First-principles data

formula; space group; functional; result
ZnEu2BaO5; Pnma, #62; DFT (LDA); "volume of the conventional unit cell 491.8 Å³; number of atoms in the cell 36"
Al2InNSb2; Cm, #8; HISS; "unit cell volume (Z = 2) 274.0 Å³; volume per atom 22.84 Å³"
AlCdSiAs3; Cm, #8; r2SCAN+rVV10; "volume of the unit cell 280.9 Å³; number of atoms in the cell 12"
In4Al2NP5; Pm; GFN1-xTB (tight binding); "volume of the unit cell 276.5 Å³; number of formula units Z 1"
RaO2; I4/mmm, #139; DFT-r2SCAN; volume of the unit cell (Z = 2) 108.5 Å³
LaNi2Ge2; I4/mmm; MACE-MPA-0 (machine-learned potential); "volume of the unit cell (10 atoms) 175.4 Å³; volume per atom 17.54 Å³"
TaCu2AgTe2S2; I-4m2, #119; DFT-r2SCAN; "cell volume (Z = 4) 829.1 Å³; volume per atom 25.91 Å³"
AlInPt; R-3m, #166; DFT-r2SCAN; "volume of the conventional unit cell (hexagonal axes) 351.4 Å³; number of atoms in the cell 18"
Tl3Pr5; I4/mcm, #140; DFT-r2SCAN; "cell volume (32 atoms) 1021 Å³; volume per atom 31.92 Å³"
EuPt2Cd2; I4/mmm; DFT-r2SCAN; unit cell volume (10 atoms) 219.2 Å³
Hg3Pt2Se2Te3; C2/m, #12; DFT-r2SCAN; cell volume (20 atoms) 488.0 Å³
Co4Fe5WVTi; P1, #1; DFT-PBEsol; "unit cell volume 132.2 Å³; number of atoms in the cell 12"
Mn5Ge3; P63/mcm, #193; DFT-r2SCAN; "unit cell volume 224.0 Å³; number of atoms in the cell 16; volume per atom 14.00 Å³"
Ge9Si; I-4m2, #119; GFN1-xTB (tight binding); "cell volume 482.8 Å³; number of formula units Z 2"
Ti2Na2O5; C2/m, #12; MACE-MPA-0 (machine-learned potential); "unit cell volume 256.6 Å³; number of formula units Z 2; volume per atom 14.26 Å³"
Mg3CaSi2; Pn-3m, #224; DFT-HSE06; unit cell volume (12 atoms) 285.4 Å³
CrB-type CoZr; -; DFT-r2SCAN; cell volume V (8 atoms) 131.2 Å³
wurtzite InAs; P63mc, #186; r2SCANh; volume of the conventional unit cell (Z = 2) 113.0 Å³
LiPdGa2; Fm-3m; DFT-r2SCAN; volume of the unit cell (Z = 4) 227.8 Å³
GaAl4P3Se3; Pmm2, #25; SCAN+rVV10; "unit cell volume 244.0 Å³; number of formula units Z 1"
K2TeCl6; Fm-3m, #225; DFT-PBE; "volume of the unit cell (36 atoms) 1118 Å³; volume per atom 31.05 Å³"
IrPtLaGe2; I-4m2, #119; DFT-HSE06; "conventional cell volume 185.9 Å³; number of atoms in the cell 10"
GaMnGe; P4/nmm, #129; DFT-r2SCAN; unit cell volume (Z = 2) 97.08 Å³
Zn4SeTe3; R3m, #160; DFT-PBEsol; "unit cell volume (hexagonal axes) 637.2 Å³; number of formula units Z 3"